Task: estimate the r2SCAN result for BaBi2B4O10 (P21/c).
Answer: average Bader charge of Ba 1.67 e, average Bader charge of Bi 1.99 e, average Bader charge of B 2.42 e and average Bader charge of O -1.53 e

Task: estimate the r2SCAN result for CrMoNb$_{2}$ (P4/mmm).
Answer: average Bader charge of Nb 0.46 e, average Bader charge of Mo -0.63 e and average Bader charge of Cr -0.29 e

Task: estimate the r2SCAN result for Na2Li3IrO6 (C2/m).
Answer: average Bader charge of Na 0.86 e, average Bader charge of Li 0.91 e, average Bader charge of Ir 2.37 e and average Bader charge of O -1.14 e

Task: estimate the r2SCAN result for IrNb$_{2}$Ti$_{8}$ (C2/m).
Answer: average Bader charge of Ti 0.67 e, average Bader charge of Nb -1.14 e and average Bader charge of Ir -3.06 e

Task: estimate the r2SCAN result for Ba$_{2}$La$_{3}$Si$_{7}$ (P$\bar{6}$2m).
Answer: average Bader charge of Ba 1.15 e, average Bader charge of La 1.34 e and average Bader charge of Si -0.91 e

Task: estimate the r2SCAN result for AlNi$_{4}$PPd (P4/mmm).
Answer: average Bader charge of Ni -0.11 e, average Bader charge of Pd -1.16 e, average Bader charge of Al 1.93 e and average Bader charge of P -0.34 e

Q: What does r2SCAN+rVV10 give for C6H5FN2O (P21/c)?
A: The average Bader charge of C is 0.40 e, the average Bader charge of H is 0.21 e, the average Bader charge of O is -0.78 e, the average Bader charge of N is -0.98 e and the average Bader charge of F is -0.69 e.

Q: What does r2SCAN+U give for Rb3CaV2F9 (P-3m1)?
A: The average Bader charge of Rb is 0.90 e, the average Bader charge of Ca is 1.66 e, the average Bader charge of V is 1.62 e and the average Bader charge of F is -0.84 e.

Q: What does r2SCAN+rVV10 give for C12H32Cl2MgN4O6 (P-1)?
A: The average Bader charge of N is -1.32 e, the average Bader charge of H is 0.14 e, the average Bader charge of Mg is 1.78 e, the average Bader charge of C is 0.71 e, the average Bader charge of O is -1.30 e and the average Bader charge of Cl is -0.78 e.

Q: What does r2SCAN+rVV10 give for PaHCl (R-3m)?
A: The average Bader charge of Pa is 1.33 e, the average Bader charge of H is -0.66 e and the average Bader charge of Cl is -0.67 e.

Task: estimate the r2SCAN+rVV10 result for C$_{12}$H$_{10}$B$_{2}$N$_{2}$O$_{2}$ (P2$_{1}$/c).
Answer: average Bader charge of C 0.13 e, average Bader charge of H 0.14 e, average Bader charge of B 1.48 e, average Bader charge of O -1.37 e and average Bader charge of N -1.59 e

Task: estimate the r2SCAN result for Pd4Te (P-421c).
Answer: average Bader charge of Pd -0.12 e and average Bader charge of Te 0.47 e

Q: What does r2SCAN+rVV10 give for KLiSe$_{3}$U (Cmcm)?
A: The average Bader charge of K is 0.83 e, the average Bader charge of Li is 0.86 e, the average Bader charge of U is 1.96 e and the average Bader charge of Se is -1.22 e.

Task: estimate the r2SCAN+rVV10 result for Br$_{2}$I$_{4}$PaRb$_{2}$ (C2/m).
Answer: average Bader charge of Rb 0.86 e, average Bader charge of Pa 2.16 e, average Bader charge of I -0.64 e and average Bader charge of Br -0.67 e

Task: estimate the r2SCAN result for skutterudite EuFe$_{4}$Sb$_{12}$.
Answer: average Bader charge of Eu 1.32 e, average Bader charge of Fe 0.00 e and average Bader charge of Sb -0.11 e

Q: What does r2SCAN+U give for Fe$_{13}$O$_{15}$ (P$\bar{1}$)?
A: The average Bader charge of Fe is 1.57 e and the average Bader charge of O is -1.36 e.